CaAl<sub>2</sub>As<sub>2</sub> in R-3m by r²SCAN → vib. free energy (50 K) 38 meV atom⁻¹, vib. free energy (100 K) 35 meV atom⁻¹, vib. free energy (200 K) 20 meV atom⁻¹, vib. free energy (298 K) -6 meV atom⁻¹, vib. free energy (600 K) -126 meV atom⁻¹, vib. free energy (1000 K) -344 meV atom⁻¹
NaVO<sub>2</sub>F<sub>2</sub> in P2<sub>1</sub> by r²SCAN → vib. free energy (50 K) 63 meV atom⁻¹, vib. free energy (100 K) 61 meV atom⁻¹, vib. free energy (200 K) 50 meV atom⁻¹, vib. free energy (298 K) 31 meV atom⁻¹, vib. free energy (600 K) -64 meV atom⁻¹, vib. free energy (1000 K) -246 meV atom⁻¹